Al$_2$O$_2$Se (I4/mmm, #139)
functional: SevenNet-0 (machine-learned potential)
volume of the conventional unit cell: 124.2 Å³
number of atoms in the cell: 10
volume per atom: 12.42 Å³

Cs$_2$AgCoCl$_6$ (P$\bar{3}$m1, #164)
functional: r²SCAN
volume of the conventional unit cell: 287.0 Å³
number of atoms in the cell: 10

Fe$_4$Pt$_3$Ni$_2$ (C2/m, #12)
functional: PET-OMat-S (machine-learned potential)
volume of the conventional unit cell: 234.9 Å³
number of atoms in the cell: 18

SrPtAuIn (R3m, #160)
functional: r2SCAN+SOC
volume of the conventional unit cell (hexagonal axes, Z = 3): 295.6 Å³